First-principles data

At the DFT (PBEsol) level, Ni5Cu3 (R-3m, #166) shows a unit cell volume (hexagonal axes, 24 atoms) of 256.2 Å³.

According to HSEsol, RaSrI4 (I41/amd) has a unit cell volume of 1079 Å³, a number of formula units Z of 4 and a volume per atom of 44.96 Å³.